{"compound": "La2O6ScV", "space_group": "P2_1/c, monoclinic", "method": "r2SCAN+U", "stiffness matrix element C44 [GPa]": 90.2, "stiffness matrix element C55 [GPa]": 83.4, "stiffness matrix element C66 [GPa]": 94.6, "stiffness matrix element C15 [GPa]": -8.8, "stiffness matrix element C25 [GPa]": -0.4, "stiffness matrix element C35 [GPa]": -1.8}
{"compound": "Nb6Ni16Ge7", "space_group": "Fm-3m", "method": "r2SCAN meta-GGA", "stiffness matrix element C11 [GPa]": 344, "stiffness matrix element C12 [GPa]": 155, "stiffness matrix element C44 [GPa]": 98.2}